First-principles data

With DFT (r2SCAN), we obtain for Sr2Pt2ZnAl [Ibam] a shear modulus of 20.9 GPa, a Young's modulus of 55.9 GPa, a Poisson ratio of 0.34, a density of 7.86 g/cm³, a hydrostatic bulk modulus of 57.5 GPa and a universal anisotropy index of 1.5.

Calculations on Y4AuGe8 [Pmm2] with DFT (r2SCAN) yield a permittivity at 633 nm (ε1) of -1.9 and a permittivity at 633 nm (ε2) of 22.

Calculations on a C-on-S antisite (C_{S}) in B₂CS [I4̄2d, #122] with r2SCAN with HSE06 band edges yield a unpaired electrons (charge -1) of 1 and a unpaired electrons (charge -2) of 0.00.

Calculations on BaAlN [P4/nmm, #129] with vdW-DF3-opt2 yield a density of 4.61 g/cm³, an energy above competing phases of 396 meV/atom and a states at Fermi level of 0.39 per eV per atom.

Calculations on interstitial Zn (Znᵢ) in Mg₃ZnO₄ [Pmmm, #47] with r2SCAN with HSE06 band edges (remark: further charges may be stable) yield a unpaired electrons (charge +2) of 0.00, a unpaired electrons (charge +1) of 1 and a unpaired electrons (charge 0) of 0.00.

Calculations on AlAs/ZnSe, strained to GaAs (110) with HSE06 + SOC (remark: this method failed a lab check: barrier for electrons) yield an electron barrier from the first layer into the second of -0.180 eV.

Calculations on PbCdSn₂Se₄ [Pmmm, #47] with SevenNet-0 (machine-learned potential) yield a lowest optical phonon at the zone centre (negative if imaginary) of -56.99 cm⁻¹.

Calculations on TmCrB₄ [Pbam, #55] with DFT (r2SCAN) yield a shear modulus of 219 GPa, a Young's modulus of 489 GPa, a Poisson ratio of 0.12, a density of 7.66 g/cm³, a hydrostatic bulk modulus of 211 GPa and a universal anisotropy index of 0.06.

With hybrid DFT (HSE06), we obtain for CaPtAs₂O₈ [C2/m, #12] ((001) biaxial strain, ε = -1%) a computed band gap of 3.37 eV.

Calculations on CoAs [Pnma] with DFT (r2SCAN) yield an absorption of a small sphere in water (400 to 700 nm) of 14 μm²/μm³ and an absorption of a small sphere in water (700 to 1350 nm) of 4.6 μm²/μm³.

With r2SCAN+rVV10 shifted to the HSE06 gap, we obtain for HoAgTe₂ [P4̄2₁m, #113] (remark: 4f levels left out) a computed onset above band gap of 0.52 eV, an onset of direct absorption at 10 per μm of 2.55 eV, a direct absorption at 589 nm of 2.7 per μm and an efficiency of an ideal solar cell 0.5 μm thick by direct absorption of 19.1 %.

With r2SCAN+rVV10, we obtain for amorphous Sb19As12Te38Se31 (remark: a learned potential made the glass) an electronic dielectric constant of 14.7 and a static dielectric constant of 36.0.

Calculations on Tl₃La₂MnS₆ [C2/m, #12] with r2SCAN+rVV10 yield a magnetic moment of 0.00 μB per atom.

With DFT (r2SCAN), we obtain for Pb₂Y₂O₇ [Fd3̄m, #227] (element: O) an energy of a vacancy of O in a face of 0.08 eV.

With hybrid DFT (HSE06), we obtain for a pair made of a vacancy on the In sublattice and H in an interstitial position (V_{In}–Hᵢ) in c-In₂O₃ a binding energy (positive if they attract) (v_In(-3) + H_i(+1) → v_In–H_i(-2)) of 2.55 eV.

With DFT-LDA, we obtain for Hg₃STe₂ [Cmc2₁, #36] a volume of 30.5 Å³ per atom.

Calculations on a substitutional N impurity at the O site (N_{O}) in KSnO(PO₄) [Pna2₁, #33] (4a (0.01, 0.49, 0.42), allowed μi giving the lowest defect ΔHf) with r2SCAN with HSE06 band edges yield a formation energy with Fermi level in mid gap of 2.96 eV.

Calculations on CaCu₆Ge₂ [P4/mmm, #123] with DFT (r2SCAN) yield a formation energy of -0.18 eV per atom.

Calculations on Re(0001) on HfSiO4(100) (zircon structure) with r2SCAN+rVV10 with HSE06 band edges yield an electron barrier of 2.81 eV.

Calculations on Ti₂CrIr₅ [Pbam, #55] with DFT (r2SCAN) yield a magnetic moment of 0.38 μB per atom.

Calculations on Hf3Ni2AuZn3 [P-62m] with DFT (r2SCAN) yield a computed band gap of 0.00 eV.

With DFT (r2SCAN), we obtain for the (100) surface of KPrF4 [Pnma] (ending in half a plane of F over 2 F and F, from the bulk band edges) (remark: 4f levels left out) a surface electron affinity of 0.47 eV.

With DFT (r2SCAN), we obtain for wurtzite BeTe [P63mc] (at 1 GPa) a lowest optical phonon at the zone centre (negative if imaginary) of 69.56 cm⁻¹, a mean lattice thermal conductivity at 300 K of 67.62 W/(m K), a lattice thermal conductivity across the c axis at 300 K of 68.41 W/(m K), a lattice thermal conductivity along the c axis at 300 K of 66.03 W/(m K) and a mean lattice thermal conductivity at 300 K with a single isotope of each element of 137.4 W/(m K).

With r2SCAN+U, we obtain for K₂CuF₄ [I4/mmm, #139] a field gradient Vzz (K) of -0.87 ×10²¹ V/m², a field gradient's asymmetry (K) of 0.00, a quadrupole coupling size (K) of 1.26 MHz, a highest NQR line (K) of 0.631 MHz, a field gradient Vzz (Cu) of 28.5 ×10²¹ V/m² and a field gradient's asymmetry (Cu) of 0.00.

Calculations on holes in the valence band of AuAlTe₂ [Ibam, #72] with HSE06 + SOC yield a highest power factor over relaxation time (with a coefficient of at least 100 microvolt per K, 600 K) of 9.7 ×10¹⁰ W/(m K² s).

With r2SCAN+rVV10, we obtain for BiSn₄Te₃ [I4/mmm, #139] a shear modulus of 23 GPa and a Young's modulus of 59 GPa.

With DFT (r2SCAN), we obtain for CaYGa [P63/mmc] a nearest neighbours (Y–Ga) of 2.99 Å and a nearest neighbours (Ca–Ca) of 3.37 Å.

Calculations on ThH₂S [Pmmn, #59] with hybrid DFT (HSE06) yield a computed least direct gap of 2.64 eV, a computed band gap with spin-orbit coupling of 2.58 eV and a computed least direct gap with spin-orbit coupling of 2.58 eV.

Calculations on a (101)-oriented surface of Fe₂PtPdNi₂ [P4/mmm, #123] (5.1 Å thick film) with EAM (force field) yield a surface energy of 2.04 J/m².

Calculations on AgMgGaTe₃ [I4̄2d, #122] with hybrid DFT (HSE06) yield a computed least direct gap of 1.67 eV and a computed band gap with spin-orbit coupling of 1.44 eV.

Calculations on WFe6Ir [P4/mmm] with WC (remark: doubtful: it includes the strain energy of another functional's geometry) yield a formation energy of 0.03 eV per atom.

Calculations on Ag₄Au₄In [I4/mmm, #139] with DFT (r2SCAN) yield a permittivity at 633 nm (ε1) of -17 and a permittivity at 633 nm (ε2) of 4.2.